We ran r2SCAN on AlAu4Mg5 (P4/mmm, no. 123) and found that its interband ε2 (0.5 eV) is 84, its interband ε2 (0.75 eV) is 45, its interband ε2 (1 eV) is 43, its interband ε2 (1.25 eV) is 44, its interband ε2 (1.5 eV) is 31 and its interband ε2 (2 eV) is 12.
We ran r2SCAN+rVV10 on InBa5I4 (I4/m, no. 87) and found that its interband ε2 (0.5 eV) is 25, its interband ε2 (0.75 eV) is 16, its interband ε2 (1 eV) is 12, its interband ε2 (1.25 eV) is 8.9, its interband ε2 (1.5 eV) is 6.3 and its interband ε2 (2 eV) is 5.1.